Computed values

crystal & symmetry & functional & remark & magnetic moment [μB per formula unit] \\
\hline
Ag$_2$BeO$_4$ & P4/nmm, no. 129 & r2SCAN+rVV10 & - & 0.00 \\
RuCo$_3$Ni$_2$ & Amm2, no. 38 & PBEsol & another spin order may be lower & 5.47 \\